1. zinc-blende Ge0.5Si0.5 (#216), Ga atom occupying a Ge lattice site, defect formation energy minimized over growth conditions: r2SCAN with HSE06 band edges charge-state 0 formation energy (EF at the VB maximum) 0.74 eV, charge-state -1 formation energy (EF at the VB maximum) 0.77 eV
2. monoclinic ordered CuGaTe0.5S1.5 (#5), N atom occupying a S lattice site, 2b position, fractional coordinates 0, 0.78, 0.5, optimal growth conditions for forming the defect: r2SCAN with HSE06 band edges charge-state 0 formation energy (EF at the VB maximum) 2.51 eV, charge-state -1 formation energy (EF at the VB maximum) 2.56 eV
3. monoclinic ordered CuAlSe0.5S1.5 (#5), Cu on the Al site, defect formation energy minimized over growth conditions: r2SCAN with HSE06 band edges charge-state -2 formation energy (EF at the VB maximum) 3.33 eV
4. orthorhombic Sc2S3 (#70), Sc vacancy, Wyckoff site 16g, x = 0.12, y = 0.12, z = 0.38, growth conditions minimizing the defect's E_form: r2SCAN with HSE06 band edges charge-state +1 formation energy (EF at the VB maximum) 1.78 eV, charge-state 0 formation energy (EF at the VB maximum) 2.99 eV, charge-state -1 formation energy (EF at the VB maximum) 3.35 eV, charge-state -3 formation energy (EF at the VB maximum) 5.26 eV
5. monoclinic Lu2Ti4O11 (#15), native O interstitial, defect formation energy minimized over growth conditions: r2SCAN with HSE06 band edges (remark: further charges may be stable) charge-state +3 formation energy (EF at the VB maximum) -0.43 eV, charge-state +2 formation energy (EF at the VB maximum) 0.46 eV, charge-state +1 formation energy (EF at the VB maximum) 1.33 eV, charge-state 0 formation energy (EF at the VB maximum) 2.46 eV, charge-state -1 formation energy (EF at the VB maximum) 5.70 eV
6. TlBiTe2 (R-3m), Te on Tl's site, in the growth that favours it most: r2SCAN+rVV10 with HSE06 band edges (remark: further charges may be stable) charge-state +3 formation energy (EF at the VB maximum) 1.02 eV, charge-state +2 formation energy (EF at the VB maximum) 0.90 eV, charge-state +1 formation energy (EF at the VB maximum) 0.78 eV, charge-state 0 formation energy (EF at the VB maximum) 1.45 eV
7. elpasolite Cs2NaErCl6, Ho atom occupying a Na lattice site, defect formation energy minimized over growth conditions: r2SCAN+rVV10 with HSE06 band edges charge-state +2 formation energy (EF at the VB maximum) -8.66 eV, charge-state +1 formation energy (EF at the VB maximum) -3.70 eV, charge-state 0 formation energy (EF at the VB maximum) 2.03 eV, charge-state -1 formation energy (EF at the VB maximum) 8.27 eV, charge-state -2 formation energy (EF at the VB maximum) 15.26 eV, charge-state -3 formation energy (EF at the VB maximum) 22.61 eV
8. Bi2Mg4O9 (P-3c1), Bi on Mg's site, site 4d at 1/3 2/3 0.02, in equilibrium with the phases into which the crystal would decompose: r2SCAN with HSE06 band edges (remark: further charges may be stable) charge-state +3 formation energy (EF at the VB maximum) -4.22 eV, charge-state +2 formation energy (EF at the VB maximum) -2.63 eV, charge-state +1 formation energy (EF at the VB maximum) -0.81 eV, charge-state 0 formation energy (EF at the VB maximum) 2.00 eV
9. 4H-SiC, S atom occupying a C lattice site, 2b site (1/3, 2/3, 0.44), under the growth conditions most favorable for the defect: r2SCAN with HSE06 band edges charge-state +2 formation energy (EF at the VB maximum) -0.68 eV
10. triclinic Bi2S6O21 (#2), Cl atom occupying an O lattice site, Wyckoff 2i, x = 0.23, y = 0.7, z = 0.03, growth conditions giving the defect its lowest formation energy: r2SCAN with HSE06 band edges charge-state +1 formation energy (EF at the VB maximum) -1.08 eV, charge-state 0 formation energy (EF at the VB maximum) 2.61 eV, charge-state -1 formation energy (EF at the VB maximum) 5.17 eV
11. CuIn3P2Te2 (P-4m2), Fe on Cu's site, in the growth that favours it most: r2SCAN+rVV10 with HSE06 band edges charge-state +1 formation energy (EF at the VB maximum) 1.07 eV, charge-state 0 formation energy (EF at the VB maximum) 1.76 eV, charge-state -1 formation energy (EF at the VB maximum) 3.31 eV
12. monoclinic Rb3Tl2I5 (#12), Rb vacancy, Wyckoff 4i, x = 0.2, y = 0, z = 0.8, growth conditions giving the defect its lowest formation energy: r2SCAN+rVV10 with HSE06 band edges (remark: further charges may be stable) charge-state 0 formation energy (EF at the VB maximum) 1.49 eV, charge-state -1 formation energy (EF at the VB maximum) 2.35 eV